Computed values

Task: estimate the r²SCAN+rVV10 result for C13H20BrNO2 [P-1].
Answer: electron effective mass at 15° from [110] 4.0 m₀ and electron effective mass at 11° from [1−10] 5.8 m₀